zirconium germanide Zr5Ge4 [P4_12_12, no. 92] | r²SCAN, from the Fermi surface | mean plasma frequency: 2.00 eV
Lu5CN4 [I4/mmm, no. 139] | r²SCAN, from the Fermi surface | mean plasma frequency: 3.22 eV
iridium sulfide IrS2 [P-3m1, no. 164] | r²SCAN, from the Fermi surface | mean plasma frequency: 4.20 eV
strontium nickel phosphide SrNi2P2 [I4/mmm, no. 139] | r²SCAN, from the Fermi surface | mean plasma frequency: 4.89 eV
multilayer Ti3C2 MXene | r²SCAN, from the Fermi surface | mean plasma frequency: 2.83 eV
K5Sb2P2 [C2/m, no. 12] | r²SCAN, from the Fermi surface | mean plasma frequency: 1.18 eV